K4SrBr6 [R-3c] | r2SCAN+rVV10 | unit cell volume (hexagonal axes, Z = 6) 2294 Å³
CsBiS2 [R3m] | PET-OMAD-S (machine-learned potential) | unit cell volume (hexagonal axes) 355.2 Å³ | number of atoms in the cell 12 | volume per atom 29.60 Å³
HgZn2Sn3P6 [P-4m2] | PW91 | unit cell volume (Z = 1) 295.5 Å³
scheelite-type lead molybdenum oxide | PET-OMAD-S (machine-learned potential) | unit cell volume (Z = 4) 353.5 Å³
Sc4AuAg2Cd [R-3m] | HSE06 hybrid DFT | unit cell volume (hexagonal axes, Z = 3) 491.0 Å³ | volume per atom 20.46 Å³
cubic sodium tetraselenoantimonate | r2SCAN meta-GGA | unit cell volume 421.5 Å³ | number of atoms in the cell 16
SrMg2Pb2 [I4/mmm] | r2SCAN meta-GGA | unit cell volume (Z = 2) 306.0 Å³ | volume per atom 30.60 Å³
Ga2B4N5Sb [P3m1] | r2SCAN+rVV10 | unit cell volume 131.7 Å³ | number of atoms in the cell 12
Al [Im-3m] | revPBE | unit cell volume 34.32 Å³ | number of atoms in the cell 2
Hg2Zn2Se3Te [C2] | DFT (PBEsol) | unit cell volume 428.3 Å³ | number of formula units Z 2
LiAc2TaS6 [R-3] | r2SCAN meta-GGA | unit cell volume (hexagonal axes) 675.0 Å³ | number of atoms in the cell 30 | volume per atom 22.50 Å³
AuIn [P4/mmm] | DFT (PBEsol) | unit cell volume 39.83 Å³ | number of atoms in the cell 2
NaAgS [Pnma] | DFT (PBE) | unit cell volume 291.7 Å³ | number of formula units Z 4 | volume per atom 24.31 Å³
Li4Ti2SiGeO10 [P-4m2] | DFT (PBE) | unit cell volume 195.2 Å³ | number of atoms in the cell 18
MnCoSi2 [C2/m] | BEEF-vdW | unit cell volume (Z = 2) 85.55 Å³
Mg4NiO5 [Ama2] | r2SCAN+U | unit cell volume (160 atoms) 1506 Å³
AgInOS [P3m1] | DFT (PBE) | unit cell volume (Z = 1) 81.02 Å³
Zn4HfSiO8 [I-4] | MACE-MPA-0 (machine-learned potential) | unit cell volume (28 atoms) 361.6 Å³ | volume per atom 12.92 Å³
NiFe [R-3m] | DFT (PBEsol) | unit cell volume (hexagonal axes) 65.06 Å³ | number of atoms in the cell 6
Ag3SbPo4 [I-42m] | r2SCAN meta-GGA | unit cell volume (16 atoms) 581.3 Å³
FeCo3Pd3 [Imm2] | r2SCAN meta-GGA (remark: doubtful: it relaxed to a cell whose proportions differ from the given one's by over 8%) | unit cell volume (Z = 2) 183.2 Å³ | volume per atom 13.08 Å³
3C-carborundum [F-43m] | optB86b-vdW | unit cell volume (Z = 4) 83.68 Å³ | volume per atom 10.46 Å³
NiTcF6 [R-3] | r2SCAN+U | unit cell volume (hexagonal axes) 297.4 Å³ | number of atoms in the cell 24
CaNi2Cu4 [I4/mmm] | r2SCAN meta-GGA | unit cell volume (14 atoms) 185.8 Å³